First-principles data

Q: What does DFT (PBEsol) give for TaNbMn2Co4 (P4/mmm)?
A: The phonon-limited electrical resistivity at 300 K in the lowest-resistivity direction is 15.85 μΩ cm, the average phonon-limited current spin polarization is -29 %, the unsigned mean current spin polarisation with phonon scattering alone is 29 % and the phonon-limited current spin polarization P, maximized over direction is 29 %.

Task: estimate the r2SCAN meta-GGA result for hexagonal Sc₂BiSe (No. 187).
Answer: phonon-limited electrical resistivity at 300 K in the lowest-resistivity direction 34.70 μΩ cm, electrical resistivity anisotropy ratio (max/min) 1.01, phonon contribution to the resistivity at 77 K (Ziman formula, r2SCAN meta-GGA) 4.78 μΩ cm, r2SCAN phonon-limited TCR at 300 K 0.368 % per K, Drude relaxation time at 300 K (r2SCAN) 14.9 fs and ħω_p (r²SCAN) 3.06 eV